First-principles data

Compound	Symmetry	Method	Entropy of lattice vibrations at 50 K [J/(mol K)]	Entropy of lattice vibrations at 100 K [J/(mol K)]	Entropy of lattice vibrations at 200 K [J/(mol K)]	Entropy of lattice vibrations at 298 K [J/(mol K)]	Entropy of lattice vibrations at 600 K [J/(mol K)]	Entropy of lattice vibrations at 1000 K [J/(mol K)]
Mg2FePtO6	#146	r²SCAN+U	6	31	101	168	317	439
ZnAl4As4Se	#160	r2SCAN meta-GGA	27	88	201	286	449	575
C14 Laves phase KAu2	-	r2SCAN meta-GGA	29.1	66.6	114.0	142.8	194.7	232.8
rubidium dysprosium sulfate (RbDy(SO4)2)	#52	r2SCAN meta-GGA	25	77	166	238	398	538
MgMoF6	#148	r²SCAN+U	13.6	50.4	127.2	188.0	312.8	412.0
Cu3WO6	#205	r2SCAN meta-GGA	21	62	145	215	365	486
Sr4PdO6	#167	r2SCAN meta-GGA	18	69	175	261	434	571
SrIn2	#194	r2SCAN meta-GGA	22.2	58.5	105.3	134.1	185.7	223.8